Calculated properties

Within r2SCAN+rVV10, Bi3ScSr3 (space group C2/m) is found to have a C46 of 3.7 GPa.